DFT results

With MACE-MPA-0 (machine-learned potential), we obtain for Hg4STe3 (space group C2/m) a formation enthalpy of -0.02 eV atom⁻¹.

With DFT (r2SCAN), we obtain for LiMgAlIrO6 (space group C2) a crystallographic density D_x of 5.26 g/cm3, an E_hull (compound itself excluded from the hull) of 152 meV atom⁻¹ and a crystal binding energy relative to isolated atoms of 5.05 eV atom⁻¹.

With vdW-DF-C09, we obtain for MnAu5Ag2 (space group I4/mmm) a calculated E_g of 0.00 eV.

With DFT (r2SCAN), we obtain for La4N3F (space group Cmmm) a volume per atom of 18.3 Å^3/atom.

With DFT (r2SCAN), we obtain for V2Ni6Ir (space group C2/m) a number of electrons in occupied 3d states per V atom of 3.9, an E_F-referenced center of mass of the occupied V 3d partial DOS of -2.53 eV, a number of electrons in occupied 3d states per Ni atom of 8.8, an E_F-referenced center of mass of the occupied Ni 3d partial DOS of -2.08 eV, a number of electrons in occupied 5d states per Ir atom of 8.0 and an E_F-referenced center of mass of the occupied Ir 5d partial DOS of -3.90 eV.

Calculations on ZnSiS3 (space group R-3) with DD-RSH-CAM yield a calculated E_g of 3.01 eV.

Calculations on CaLa3Pt8 (space group R3m) with DFT (r2SCAN) yield a shear modulus of 61.9 GPa, a Young's modulus (Y) of 164 GPa, a Poisson's ratio σ of 0.32, a crystallographic density D_x of 14.2 g/cm3, a K of 154 GPa and a universal elastic anisotropy (A_U) of 0.21.

Calculations on C6H12Se2 (space group P-1) with HSE06+D3(BJ) (remark: doubtful) yield a hole conductivity effective mass (directional harmonic mean) of 4.632 m_0.

With DFT (r2SCAN), we obtain for K3Mo2O7Br (space group P63/mmc) a Fröhlich α (electrons) of 11.8 and a ⟨ħω_LO⟩ of 28 meV.

With r²SCAN+rVV10, we obtain for the (01-15) facet of Zr5Ga2C3 (space group R-3m) a surface energy σ of 2.20 J/m².

With r²SCAN+rVV10, we obtain for C8H10Ag2N6O4S (space group C2/c) a number of electrons in occupied 4d states per Ag atom of 9.9, a centroid of the occupied Ag 4d PDOS (E_VBM = 0) of -1.86 eV, a number of electrons in occupied 2p states per C atom of 2.4, a centroid of the occupied C 2p PDOS (E_VBM = 0) of -5.85 eV, a number of electrons in occupied 2p states per O atom of 4.9 and a centroid of the occupied O 2p PDOS (E_VBM = 0) of -3.37 eV.

Calculations on C15H14N4O (space group P21) with r²SCAN+rVV10 yield a Bader volume averaged over C sites of 10.6 Å^3, a Bader volume averaged over H sites of 6.4 Å^3, a Bader volume averaged over O sites of 14.1 Å^3 and a Bader volume averaged over N sites of 13.2 Å^3.

With DFT (r2SCAN), we obtain for zircon-type scandium phosphate (space group I41/amd) a phonon free energy F_ph(50 K) of 94 meV atom⁻¹, a phonon free energy F_ph(100 K) of 93 meV atom⁻¹, a phonon free energy F_ph(200 K) of 88 meV atom⁻¹, a phonon free energy F_ph(298 K) of 77 meV atom⁻¹, a phonon free energy F_ph(600 K) of 11 meV atom⁻¹ and a phonon free energy F_ph(1000 K) of -127 meV atom⁻¹.

With DFT (r2SCAN), we obtain for SrPdGeN (space group P4/nmm) a shear modulus of 45.7 GPa, a Young's modulus (Y) of 119 GPa, a Poisson's ratio σ of 0.30, a crystallographic density D_x of 6.50 g/cm3, a K of 99.7 GPa and a universal elastic anisotropy (A_U) of 0.41.

Calculations on Ba2CoAuN (space group P4/mmm) with DFT (LDA) (remark: doubtful: it includes the strain energy of another functional's geometry) yield a formation enthalpy of -0.64 eV atom⁻¹.

With r²SCAN+rVV10, we obtain for cubic VFeSb(110) with a rhombohedral AlF3(11-20) overlayer a work of interfacial separation of 0.76 J/m², a d_min (film–substrate) of 1.95 Å and an interface dipole barrier of 2.25 eV.